First-principles data

CoNi3Ga4 in I4/mmm by r2SCAN → modulus of elasticity in shear 65.0 GPa, Young's modulus 173 GPa, Poisson's coefficient ν 0.33, ρ 8.93 g/cm3, bulk modulus of elasticity 172 GPa, universal anisotropy index A^U 1.7
AgBa2Sb in Fm-3m, no. 225 by r2SCAN+rVV10 → modulus of elasticity in shear 20 GPa, Young's modulus 49 GPa
RhNbP in Pnma, no. 62 by r2SCAN → modulus of elasticity in shear 89.3 GPa, Young's modulus 239 GPa, Poisson's coefficient ν 0.34, ρ 8.85 g/cm3, bulk modulus of elasticity 245 GPa, universal anisotropy index A^U 0.62
InScTe2 in R3m, no. 160 by r2SCAN+rVV10 → modulus of elasticity in shear 21.7 GPa, Young's modulus 54.2 GPa, Poisson's coefficient ν 0.25, ρ 5.67 g/cm3, bulk modulus of elasticity 35.8 GPa, universal anisotropy index A^U 0.12
InY2Se in Cmcm, no. 63 by r2SCAN+rVV10 → modulus of elasticity in shear 39.4 GPa, Young's modulus 100 GPa, Poisson's coefficient ν 0.27, ρ 6.00 g/cm3, bulk modulus of elasticity 72.5 GPa, universal anisotropy index A^U 1.9
Ba6PtAgIn in P312 by r2SCAN → modulus of elasticity in shear 6.5 GPa, Young's modulus 17.2 GPa, Poisson's coefficient ν 0.32, ρ 4.53 g/cm3, bulk modulus of elasticity 16.3 GPa, universal anisotropy index A^U 0.31
Ta3AsS3 in P63/m, no. 176 by r2SCAN → modulus of elasticity in shear 56.9 GPa, Young's modulus 144 GPa, Poisson's coefficient ν 0.27, ρ 8.50 g/cm3, bulk modulus of elasticity 102 GPa, universal anisotropy index A^U 0.48
La3MgAg4 in P4/mmm by r2SCAN → modulus of elasticity in shear 10.9 GPa, Young's modulus 30.6 GPa, Poisson's coefficient ν 0.41, ρ 7.09 g/cm3, bulk modulus of elasticity 53.8 GPa, universal anisotropy index A^U 1.1